Rh2S3 (rhodium sesquisulfide) (R-3, rhombohedral) was studied in r²SCAN, where its average electron effective mass equals 0.66 mₑ.